trigonal Sr3Ga3Ge2NbO14 in P321 was studied in r²SCAN, where its volume of the conventional unit cell equals 313.8 Å³, its number of formula units Z equals 1 and its volume per atom equals 13.64 Å³. Within PBEsol, A15 V3Sb is found to have a volume of the conventional unit cell of 115.6 Å³ and a number of formula units Z of 2. Within HSE06, L21 Ru2VSi is found to have a volume of the conventional unit cell of 203.8 Å³ and a number of formula units Z of 4. Within PBE, LiIrIn2 in Fm-3m is found to have a volume of the conventional unit cell of 279.4 Å³, a number of formula units Z of 4 and a volume per atom of 17.47 Å³.